{"compound": "trigonal LaScP2O8", "space_group": "P-3m1", "method": "r²SCAN", "in-plane (ab) electron effective mass [m0]": 2.7, "m_e* along c [m0]": 3.8}
{"compound": "rhombohedral magnesium selenide (MgSe)", "space_group": "R3m", "method": "r²SCAN+rVV10", "in-plane (ab) electron effective mass [m0]": 0.22, "m_e* along c [m0]": 0.22}
{"compound": "monoclinic Na2HF4", "space_group": "P2/m", "method": "r²SCAN", "m_e*[100] [m0]": 2.2, "effective electron mass in the b direction [m0]": 17}
{"compound": "monoclinic Zn2SrRb2S4", "space_group": "C2/m", "method": "r²SCAN+rVV10", "effective electron mass in the b direction [m0]": 0.26, "electron effective mass at 19° from the a axis [m0]": 0.33, "m_e* at 19° from the ab-plane normal [m0]": 0.36}
{"compound": "triclinic C12H20CoN2O12", "space_group": "P-1", "method": "r²SCAN+U+rVV10", "electron effective mass along a direction 21° from [101] [m0]": 2.5, "electron effective mass along a direction 18° from [10−1] [m0]": 4.3, "m_e* at 9° from the (010) plane normal [m0]": 15}
{"compound": "monoclinic In2Ag2Se3S", "space_group": "C2", "method": "r²SCAN+rVV10", "electron effective mass at 2° from the a axis [m0]": 0.094, "m_e* at 2° from the ab-plane normal [m0]": 0.12, "effective electron mass in the b direction [m0]": 0.12}
{"compound": "CaMgSc4O8", "space_group": "R3m", "method": "r²SCAN", "in-plane (ab) electron effective mass [m0]": 1.0, "m_e* along c [m0]": 1.1}
{"compound": "monoclinic ZnCr3O13P3", "space_group": "P21/m", "method": "r²SCAN+U", "m_e*[100] [m0]": 2.0, "effective electron mass in the b direction [m0]": 16}
{"compound": "orthorhombic AgCeSrSe3", "space_group": "Cmcm", "method": "r²SCAN+rVV10", "effective electron mass in the b direction [m0]": 5.9, "m_e*[100] [m0]": 12, "m_e* along c [m0]": 17}
{"compound": "Ba3DyInS6", "space_group": "R-3c", "method": "r²SCAN+rVV10", "in-plane (ab) electron effective mass [m0]": 1.1, "m_e* along c [m0]": 0.40}
{"compound": "Cs4H2BrF", "space_group": "Imma", "method": "r²SCAN+rVV10", "m_e*[100] [m0]": 0.59, "effective electron mass in the b direction [m0]": 0.81, "m_e* along c [m0]": 1.7}
{"compound": "rhombohedral Mo3Rb2CsF12", "space_group": "R-3m", "method": "r²SCAN+U", "in-plane (ab) electron effective mass [m0]": 1.8, "m_e* along c [m0]": 36}
{"compound": "triclinic C16H22O10Pb2", "space_group": "P-1", "method": "r²SCAN+rVV10", "electron effective mass along a direction 10° from [110] [m0]": 1.8, "electron effective mass along a direction 10° from [1−1−1] [m0]": 2.4, "electron effective mass along a direction 15° from [1−11] [m0]": 5.7}
{"compound": "monoclinic GaBi2S4Cl", "space_group": "C2/m", "method": "r²SCAN+rVV10", "effective electron mass in the b direction [m0]": 0.22, "m_e* at 13° from the ab-plane normal [m0]": 0.44, "electron effective mass at 13° from the a axis [m0]": 0.48}
{"compound": "monoclinic MnLiKBr4", "space_group": "P21/m", "method": "r²SCAN+U+rVV10", "effective electron mass in the b direction [m0]": 0.57, "electron effective mass along a direction 21° from [10−1] [m0]": 0.59, "electron effective mass along a direction 5° from [101] [m0]": 0.73}
{"compound": "C10H10F2N2O4", "space_group": "P21", "method": "r²SCAN+rVV10", "effective electron mass in the b direction [m0]": 4.0}
{"compound": "triclinic TaU3Tl2O12", "space_group": "P-1", "method": "r²SCAN+U", "electron effective mass along a direction 2° from [01−1] [m0]": 17, "electron effective mass at 2° from the a axis [m0]": 45}
{"compound": "CaCr(PO4)2", "space_group": "P-3", "method": "r²SCAN+U", "in-plane (ab) electron effective mass [m0]": 1.6, "m_e* along c [m0]": 34}
{"compound": "orthorhombic ScAgBaS3", "space_group": "Pnma", "method": "r²SCAN", "effective electron mass in the b direction [m0]": 0.44, "m_e*[100] [m0]": 1.3, "m_e* along c [m0]": 6.9}
{"compound": "orthorhombic rubidium cadmium bromide (RbCdBr3)", "space_group": "Pnma", "method": "r²SCAN+rVV10", "effective electron mass in the b direction [m0]": 0.30, "m_e* along c [m0]": 0.38, "m_e*[100] [m0]": 0.41}
{"compound": "monoclinic K2WO9P2", "space_group": "C2/c", "method": "r²SCAN", "electron effective mass along a direction 7° from [101] [m0]": 46}
{"compound": "anti-La2O3-type Mg3Sb2", "method": "r²SCAN+rVV10", "in-plane (ab) electron effective mass [m0]": 0.28, "m_e* along c [m0]": 0.22}
{"compound": "monoclinic Ca6P2NCl3", "space_group": "C2/m", "method": "r²SCAN", "electron effective mass along a direction 8° from [10−1] [m0]": 0.49, "electron effective mass along a direction 7° from [101] [m0]": 0.68, "effective electron mass in the b direction [m0]": 0.72}
{"compound": "Tl3CdPu2S6", "space_group": "C2/m", "method": "r²SCAN+rVV10", "effective electron mass in the b direction [m0]": 5.4}